Calculated properties

formula & space group & method & remark & net magnetic moment [μB per formula unit] \\
\hline
Cu2S & R-3m & r2SCAN+rVV10 & - & 0.00 \\
cubic SnGaNb₆ & #200 & r²SCAN & the magnetic order is undecided & 1.69 \\